Calculated properties

| formula | space group | case | method | remark | result |
|---|---|---|---|---|---|
| BiPS<sub>4</sub> | Ibca, #73 | H<sub>i</sub> center | HSE06 | - | ε(−1/+1) − E<sub>v</sub> 2.12 eV; E<sub>c</sub> − ε(−1/+1) 0.17 eV |
| bixbyite In2O3 | Ia-3 | Al on In's site next to C on O's site | r2SCAN | - | ε(+2/+4) − E<sub>v</sub> 1.43 eV |
| Ba2BN2F | Pnma | N on F's site | HSE06 | - | ε(−1/0) − E<sub>v</sub> 1.12 eV; E<sub>c</sub> − ε(−1/0) 2.57 eV; ε(−2/−1) − E<sub>v</sub> 2.25 eV; E<sub>c</sub> − ε(−2/−1) 1.44 eV |
| CuP<sub>10</sub> | P-1, #2 | Si<sub>P</sub> center, 2i site at (0.5, 0.63, 0.25) | r²SCAN+rVV10 with HSE06 band edges | - | ε(−1/0) − E<sub>v</sub> 0.43 eV; E<sub>c</sub> − ε(−1/0) 1.24 eV |
| zinc-blende GaAs | F-43m | B on Ga's site next to a vacancy of Ga | HSE06 | B_Ga–v_Ga can rearrange into a lower defect | ε(−1/0) − E<sub>v</sub> 0.27 eV; E<sub>c</sub> − ε(−1/0) 1.08 eV; ε(−2/−1) − E<sub>v</sub> 0.46 eV; E<sub>c</sub> − ε(−2/−1) 0.89 eV; ε(−3/−2) − E<sub>v</sub> 0.77 eV; E<sub>c</sub> − ε(−3/−2) 0.58 eV |
| HfSiO4 | I41/amd | N on O's site | r²SCAN with HSE06 band edges | - | ε(−1/0) − E<sub>v</sub> 2.61 eV; E<sub>c</sub> − ε(−1/0) 4.64 eV |
| KCa<sub>4</sub>(BO<sub>3</sub>)<sub>3</sub> | Ama2, #40 | Ba<sub>K</sub> center | r²SCAN with HSE06 band edges | - | ε(0/+1) − E<sub>v</sub> 5.56 eV; E<sub>c</sub> − ε(0/+1) 0.92 eV; ε(−1/0) − E<sub>v</sub> 5.58 eV; E<sub>c</sub> − ε(−1/0) 0.91 eV; ε(−2/−1) − E<sub>v</sub> 6.33 eV; E<sub>c</sub> − ε(−2/−1) 0.15 eV |
| RhTe6I3 | R-3c | Te vacancy | HSE06 | further charges may be stable | ε(+1/+2) − E<sub>v</sub> 0.28 eV; E<sub>c</sub> − ε(+1/+2) 1.15 eV; ε(0/+1) − E<sub>v</sub> 0.61 eV; E<sub>c</sub> − ε(0/+1) 0.82 eV; ε(−2/0) − E<sub>v</sub> 1.38 eV; E<sub>c</sub> − ε(−2/0) 0.05 eV |